Computed values

Within r²SCAN+D4, titanium monoselenide [P$\bar{6}$m2, hexagonal] is found to have an E$_f$ of -1.31 eV/atom. In experiments on TiSe (phase not stated), the formation enthalpy is -222 kJ/mol (298.15 K, provisional value, uncertainty 42 kJ/mol, phase homogeneity range uncertain, calorimetry).
CoO$_3$Rb$_3$ [P6$_3$/m, hexagonal] was studied in r²SCAN+U, where its E$_f$ equals -1.41 eV/atom.
Y3ScCSb2 [Immm] was studied in DFT-r2SCAN, where its E$_f$ equals -1.02 eV/atom.
Within r²SCAN+rVV10, rhombohedral Rb<sub>4</sub>KTl<sub>3</sub>Br<sub>8</sub> [R-3m, #166] is found to have an E$_f$ of -1.58 eV/atom.
Ra3Bi2MgO9 [P-3m1] was studied in DFT-r2SCAN, where its E$_f$ equals -2.11 eV/atom.
Within r²SCAN+rVV10, Ni$_2$S$_5$Y$_2$ [R32, rhombohedral] is found to have an E$_f$ of -1.46 eV/atom.
YNi2Zn2 [I4/mmm] was studied in DFT-r2SCAN, where its E$_f$ equals -0.35 eV/atom.
Within r²SCAN+rVV10, AgCsMoS$_4$ [I$\bar{4}$, tetragonal] is found to have an E$_f$ of -0.79 eV/atom.